[DFT (r2SCAN)] monoclinic Cu2SiSe3 in Cc, temperature: 300 K: lattice thermal conductivity within one 100 nm grain (a) = 1.6 W/(m K), lattice thermal conductivity within one 100 nm grain (b) = 1.6 W/(m K), lattice thermal conductivity within one 100 nm grain (c) = 1.8 W/(m K)
[DFT (r2SCAN)] orthorhombic Cu2CdGeSe4 (copper cadmium germanium selenide) in Pmn21, temperature: 300 K: lattice thermal conductivity within one 100 nm grain (a) = 1.8 W/(m K), lattice thermal conductivity within one 100 nm grain (b) = 1.3 W/(m K), lattice thermal conductivity within one 100 nm grain (c) = 1.7 W/(m K)
[DFT (r2SCAN)] tetragonal La4Si2O7S3 in I41/amd, temperature: 300 K: lattice thermal conductivity within one 100 nm grain (a) = 1.5 W/(m K), lattice thermal conductivity within one 100 nm grain (b) = 1.5 W/(m K), lattice thermal conductivity within one 100 nm grain (c) = 1.1 W/(m K)
[r2SCAN+rVV10] ZnIn2SnSb4 in I-42m, at 300 K: lattice thermal conductivity within one 100 nm grain (a) = 4.5 W/(m K), lattice thermal conductivity within one 100 nm grain (b) = 4.5 W/(m K), lattice thermal conductivity within one 100 nm grain (c) = 4.1 W/(m K)
[DFT (r2SCAN)] Cu2BeSnS4 in I-42m, at 600 K: lattice thermal conductivity within one 100 nm grain (a) = 1.9 W/(m K), lattice thermal conductivity within one 100 nm grain (b) = 1.9 W/(m K), lattice thermal conductivity within one 100 nm grain (c) = 1.6 W/(m K)
[DFT (r2SCAN)] monoclinic Ca2AlNbO6 in P21/c, temperature: 300 K: lattice thermal conductivity within one 100 nm grain (a) = 4.8 W/(m K), lattice thermal conductivity within one 100 nm grain (b) = 4.6 W/(m K), lattice thermal conductivity within one 100 nm grain (c) = 4.8 W/(m K)
[r2SCAN+U] monoclinic AgMnV2O7 in C2, temperature: 300 K: lattice thermal conductivity within one 100 nm grain (a) = 1.1 W/(m K), lattice thermal conductivity within one 100 nm grain (b) = 0.97 W/(m K), lattice thermal conductivity within one 100 nm grain (c) = 1.3 W/(m K)
[DFT (r2SCAN)] monoclinic NdHo3S6 in P21/m, temperature: 300 K: lattice thermal conductivity within one 100 nm grain (a) = 1.6 W/(m K), lattice thermal conductivity within one 100 nm grain (b) = 3.2 W/(m K), lattice thermal conductivity within one 100 nm grain (c) = 2.1 W/(m K)
[DFT (r2SCAN)] Li2TaNbO4 in P-6m2, at 600 K: lattice thermal conductivity within one 100 nm grain (a) = 10 W/(m K), lattice thermal conductivity within one 100 nm grain (b) = 10 W/(m K), lattice thermal conductivity within one 100 nm grain (c) = 1.3 W/(m K)
[DFT (r2SCAN)] orthorhombic LaBiO3 in Pnma, temperature: 300 K: lattice thermal conductivity within one 100 nm grain (a) = 2.6 W/(m K), lattice thermal conductivity within one 100 nm grain (b) = 2.9 W/(m K), lattice thermal conductivity within one 100 nm grain (c) = 2.6 W/(m K)
[r2SCAN+rVV10] monoclinic BaSr5Te6 in C2/m, temperature: 300 K: lattice thermal conductivity within one 100 nm grain (a) = 4.7 W/(m K), lattice thermal conductivity within one 100 nm grain (b) = 4.1 W/(m K), lattice thermal conductivity within one 100 nm grain (c) = 4.7 W/(m K)
[r2SCAN+rVV10] BiAsSe in Pnma, at 600 K: lattice thermal conductivity within one 100 nm grain (a) = 0.67 W/(m K), lattice thermal conductivity within one 100 nm grain (b) = 1.8 W/(m K), lattice thermal conductivity within one 100 nm grain (c) = 0.44 W/(m K)
[DFT (r2SCAN)] tetragonal AgZn2GaSe4 in I-42m, temperature: 300 K: lattice thermal conductivity within one 100 nm grain (a) = 1.9 W/(m K), lattice thermal conductivity within one 100 nm grain (b) = 1.9 W/(m K), lattice thermal conductivity within one 100 nm grain (c) = 1.7 W/(m K)
[r2SCAN+rVV10] orthorhombic SrCaZnSbAs in Cmc21, temperature: 300 K: lattice thermal conductivity within one 100 nm grain (a) = 1.8 W/(m K), lattice thermal conductivity within one 100 nm grain (b) = 0.99 W/(m K), lattice thermal conductivity within one 100 nm grain (c) = 1.4 W/(m K)
[r2SCAN+rVV10] orthorhombic CdZn4Te4S in Imm2, temperature: 300 K: lattice thermal conductivity within one 100 nm grain (a) = 4.7 W/(m K), lattice thermal conductivity within one 100 nm grain (b) = 2.9 W/(m K), lattice thermal conductivity within one 100 nm grain (c) = 3.4 W/(m K)
[r2SCAN+U] eveite (Mn2(AsO4)(OH)), temperature: 300 K: lattice thermal conductivity within one 100 nm grain (b) = 2.4 W/(m K)
[DFT (r2SCAN)] orthorhombic Sr3Al2N4 in Pnna, temperature: 300 K: lattice thermal conductivity within one 100 nm grain (a) = 2.0 W/(m K), lattice thermal conductivity within one 100 nm grain (b) = 5.1 W/(m K), lattice thermal conductivity within one 100 nm grain (c) = 1.9 W/(m K)
[DFT (r2SCAN)] monoclinic KLiPO3F·H2O in P21/c, temperature: 300 K: lattice thermal conductivity within one 100 nm grain (b) = 1.2 W/(m K), lattice thermal conductivity within one 100 nm grain (c) = 1.1 W/(m K)
[DFT (r2SCAN)] triclinic CuVO3F in P-1, temperature: 600 K: lattice thermal conductivity within one 100 nm grain (a) = 3.5 W/(m K), lattice thermal conductivity within one 100 nm grain (b) = 2.4 W/(m K), lattice thermal conductivity within one 100 nm grain (c) = 3.4 W/(m K)
[DFT (r2SCAN)] monoclinic Sr2SnO2S2 in C2/m, temperature: 300 K: lattice thermal conductivity within one 100 nm grain (a) = 2.4 W/(m K), lattice thermal conductivity within one 100 nm grain (b) = 3.3 W/(m K), lattice thermal conductivity within one 100 nm grain (c) = 1.9 W/(m K)
[DFT (r2SCAN)] TmCuB5O10 in Ibam, at 300 K: lattice thermal conductivity within one 100 nm grain (a) = 2.3 W/(m K), lattice thermal conductivity within one 100 nm grain (b) = 4.0 W/(m K), lattice thermal conductivity within one 100 nm grain (c) = 6.8 W/(m K)
[DFT (r2SCAN)] monoclinic PrTaO4 (praseodymium orthotantalate) in P21/c, temperature: 300 K: lattice thermal conductivity within one 100 nm grain (a) = 1.6 W/(m K), lattice thermal conductivity within one 100 nm grain (b) = 2.3 W/(m K), lattice thermal conductivity within one 100 nm grain (c) = 3.4 W/(m K)
[r2SCAN+rVV10] trigonal BaSr2S3 in P-3m1, temperature: 600 K: lattice thermal conductivity within one 100 nm grain (a) = 2.1 W/(m K), lattice thermal conductivity within one 100 nm grain (b) = 2.1 W/(m K), lattice thermal conductivity within one 100 nm grain (c) = 1.8 W/(m K)
[DFT (r2SCAN)] Cu2ZnSiS4 in Pc, at 600 K: lattice thermal conductivity within one 100 nm grain (a) = 1.7 W/(m K), lattice thermal conductivity within one 100 nm grain (b) = 1.4 W/(m K), lattice thermal conductivity within one 100 nm grain (c) = 1.6 W/(m K)
[DFT (r2SCAN)] orthorhombic YCrS3 in Pnma, temperature: 600 K: lattice thermal conductivity within one 100 nm grain (a) = 1.6 W/(m K), lattice thermal conductivity within one 100 nm grain (b) = 1.3 W/(m K), lattice thermal conductivity within one 100 nm grain (c) = 1.2 W/(m K)
[r2SCAN+U] monoclinic MgMnGe2O6 in C2/c, temperature: 300 K: lattice thermal conductivity within one 100 nm grain (a) = 4.5 W/(m K), lattice thermal conductivity within one 100 nm grain (b) = 3.9 W/(m K), lattice thermal conductivity within one 100 nm grain (c) = 6.3 W/(m K)